Crystal  Space group  Case  Theory  Result
H-phase AlTi2C  -  under biaxial strain of +3% in the (0001) plane  r2SCAN meta-GGA  mean density of states in a window of roughly ±0.2 eV centred on EF 0.321 states/eV per atom; elastic strain energy 26.52 meV atom⁻¹; mean biaxial stress (tension positive) 9.711 GPa
CaCl2  -  ultrathin sheet, -3% in-plane uniaxial strain perpendicular to the shortest lattice vector  DFT-LDA  ionization potential (IP) 8.24 eV
CoZrSi  P4/nmm, tetragonal  -  r2SCAN meta-GGA  calculated density 6.60 g/cm3; cohesion energy 5.83 eV per atom; Fermi-level density of states 0.757 per eV per atom
Ba2FeNbO6  Fm-3m  -  r2SCAN+U  calculated density 6.44 g/cm3; energy relative to competing phases -47 meV atom⁻¹
PtSnS2Se2  P2/m, monoclinic  ultrathin sheet, number of layers: 1  PBE+D3(BJ)  surface ionization potential (IP) 5.92 eV
NiCuF6  P-1, triclinic  -  r2SCAN+U  formation energy from the elements -1.74 eV per atom
tetragonal perovskite ZrBaS3  -  -  r2SCAN+rVV10  min. optical phonon freq. 40 1/cm; maximum zone-center phonon frequency with LO-TO splitting 436 1/cm
LuFe2B6  Immm  -  PBEsol, at 300 K with vibrations  finite-temperature volume V at 300 K (DFT-PBEsol, vibrations included) 8.55 Å³ per atom